Computed values

We ran PBE+D3(BJ) on WSSe (R3m) and found that its volume of the unit cell (hexagonal axes, 9 atoms) is 167.2 Å³.
We ran r2SCAN on simple cubic As and found that its volume of the unit cell is 19.82 Å³ and its number of atoms in the cell is 1.